{"formula": "GeVSe4", "sg": "P2/m", "xc": "r2SCAN meta-GGA", "mean spins with what they induce (V) [μB]": 1.05}